DFT results

Ba4Mg (I4/m) | GGA-PBEsol | density of states N(E) averaged over approximately E_F ± 0.2 eV 1.604 states/eV per atom
Gd0.125Y0.875TiO3 (Pnma), statistically disordered mixed crystal | r²SCAN+U | enthalpy of mixing 0.3 meV per atom | solid-solution interaction parameter W 0.012 eV per shared site | net spin moment m_s 0.03 Bohr magnetons per atom | mass density 5.51 g cm⁻³ | excess volume relative to Vegard's law 0.0 %
RuNi4Al5 (P4/mmm), +0.75% uniaxial strain along [001] | SevenNet-l3i5 (machine-learned potential) | volume 12 Å³/atom
CoRh2Se6 (C2/m) | r²SCAN | B_0 96 GPa
wurtzite GaN (P63mc), B on Ga's site next to In on Ga's site | HSE | binding energy (> 0 is attractive) for Fermi level at the valence band maximum 0.23 eV | binding energy (> 0 is attractive) for Fermi level in the middle of the gap 0.15 eV | binding energy (> 0 is attractive) for Fermi level at the conduction band minimum 0.15 eV | binding energy (> 0 is attractive) for neutral pair from neutral constituents 0.15 eV
InGa2N2As (Imm2), +1.5% biaxial strain parallel to (001), zero out-of-plane strain | MS-PBEl | density of states N(E) averaged over approximately E_F ± 0.2 eV 0.139 states/eV per atom | strain energy per atom 5.287 meV per atom | average in-plane stress (tensile positive) 3.243 GPa
K2Np2HfSe6 (C2/m) | r²SCAN+rVV10 | magnetization M 0.7 Bohr magnetons per atom
δ-strontium metasilicate | r²SCAN | E_hull 16 meV per atom | E_coh per atom 6.25 eV atom⁻¹ | mass density 3.84 g cm⁻³; vs experiment: SrSiO3 (monoclinic, C2/c): density = 3.65 g/cm³